Calculated properties

| Crystal | Space group | Theory | Result |
|---|---|---|---|
| KSnIO6 | P312 | r²SCAN | V_zz(I) 2.87 ×10²¹ V/m²; asymmetry parameter of the electric field gradient at I 0.00; abs(C_Q) for I 47.7 MHz; maximum iodine nuclear quadrupole resonance (NQR) frequency 14.3 MHz; V_zz(O) 13.9 ×10²¹ V/m²; asymmetry parameter of the electric field gradient at O 0.53 |
| Mg₄Ag₂Ga₅ | P2/m | r²SCAN | C46 0.4 GPa |